formula & symmetry & theory & estimated energy of the trivalent cerium 5d state below the bottom of the conduction band [eV] \\
\hline
BaSrLaAlO5 & Ima2 & PBEsol, at the ground state's structure & 0.69 \\